DFT results

V2Te2O9 (P21/c) was studied in r2SCAN meta-GGA, where its conventional cell volume (52 atoms) equals 698.9 Å³ and its volume per atom equals 13.44 Å³.